Within PBEsol+DMFT, CuCr5Se8 (F-43m) (+2.4% biaxial strain in the (001) plane) is found to have a calculated energy band gap of 0.0 eV.

Within GW (G0W0 from r2SCAN), LuAsO₄ (I4₁/amd) is found to have a calculated energy band gap of 7.0 eV.